## Sc<sub>2</sub>In<sub>2</sub>AlGaN<sub>6</sub> (Cm)
PBEsol results
cell volume (24 atoms): 265.2 Å³